CA2 (CaAl$_4$O$_7$) (space group C2/c)
functional: r2SCAN+D4
volume of the unit cell (Z = 4): 591.4 Å³

Ru$_2$Cu (space group R32)
functional: PBEsol
volume of the unit cell (hexagonal axes, 18 atoms): 231.0 Å³
volume per atom: 12.84 Å³

Ba$_4$AsCl$_5$ (space group Immm)
functional: PBEsol
volume of the unit cell: 700.7 Å³
number of formula units Z: 2
volume per atom: 35.04 Å³

Sc$_5$Si$_2$S$_2$ (space group Cmce)
functional: r²SCAN
volume of the unit cell (36 atoms): 652.3 Å³

MgZn$_3$STe$_3$ (space group Amm2)
functional: HSE06
volume of the unit cell (16 atoms): 442.7 Å³

Ca$_3$SeO$_6$ (space group R-3)
functional: MACE-MPA-0 (machine-learned potential)
volume of the unit cell (hexagonal axes): 381.1 Å³
number of formula units Z: 3

Zr$_6$RhP$_2$ (space group P-62m)
functional: r²SCAN
volume of the unit cell: 172.3 Å³
number of atoms in the cell: 9
volume per atom: 19.15 Å³

InAlP$_2$ (space group P3m1)
functional: PBEsol
volume of the unit cell: 91.16 Å³
number of formula units Z: 1
volume per atom: 22.79 Å³

ScInN$_2$ (space group P4/mmm)
functional: PBEsol
volume of the unit cell: 47.49 Å³
number of formula units Z: 1

ScAlN2 (space group C2/m)
functional: PET-OMAD-S (machine-learned potential)
volume of the unit cell (16 atoms): 183.2 Å³

Ag$_2$CuAlTe$_4$ (space group I-4)
functional: r²SCAN
volume of the unit cell (Z = 2): 467.0 Å³
volume per atom: 29.19 Å³

Mn$_6$SnGeC$_2$ (space group P4/mmm)
functional: PBEsol
volume of the unit cell: 109.2 Å³
number of atoms in the cell: 10